Calculated properties

LDA run on HfNb2C (P6_3/mmc) finished: unit cell volume (8 atoms) = 124.5 Å³, volume per atom = 15.56 Å³
MACE-MPA-0 (machine-learned potential) run on V8Cr3W (C2/m) finished: unit cell volume = 316.7 Å³, number of atoms in the cell = 24
optB88-vdW run on Ag2InSnSb2 (R3m) finished: conventional cell volume (hexagonal axes) = 475.7 Å³, number of formula units Z = 3
PET-OMat-S (machine-learned potential) run on AgCrSe2 (R3m) finished: conventional cell volume (hexagonal axes) = 258.9 Å³, number of atoms in the cell = 12
PET-MAD-S 1.6 (machine-learned potential) run on RbK4F5 (C2/m) finished: unit cell volume = 390.0 Å³, number of formula units Z = 2
r²SCAN run on RuTi (R-3m) finished: unit cell volume (hexagonal axes) = 86.73 Å³, number of formula units Z = 3
r²SCAN run on Hf3PdPtAuAl2Sb (P3m1) finished: conventional cell volume = 183.3 Å³, number of atoms in the cell = 9
rVV10 run on HfZrTiSe6 (P312) finished: volume of the conventional unit cell (9 atoms) = 223.2 Å³
GGA-PBEsol run on MgNi2Al (P6_3/mmc) finished: volume of the unit cell (8 atoms) = 109.3 Å³
PET-OMat-S (machine-learned potential) run on macedonite (lead titanium oxide) (remark: doubtful: it relaxed to a cell whose proportions differ from the given one's by over 8%) finished: volume of the unit cell = 70.22 Å³, number of atoms in the cell = 5, volume per atom = 14.04 Å³
r²SCAN run on zinc telluride (Pnma) finished: cell volume V = 247.4 Å³, number of formula units Z = 4
r²SCAN run on Co2Pt8Ge (P4/mmm) finished: unit cell volume = 166.8 Å³, number of formula units Z = 1, volume per atom = 15.16 Å³
r²SCAN run on CaY2HfO6 (R3) finished: unit cell volume (hexagonal axes, Z = 3) = 418.8 Å³, volume per atom = 13.96 Å³
Stillinger-Weber (force field) run on Zn2STe (P3m1) finished: unit cell volume = 97.12 Å³, number of formula units Z = 1
GGA-PBEsol run on In2Al4N3As3 (Cm) finished: unit cell volume = 417.7 Å³, number of atoms in the cell = 24, volume per atom = 17.40 Å³
AM05 run on TaVO5 (I4mm) finished: volume of the unit cell (Z = 2) = 238.8 Å³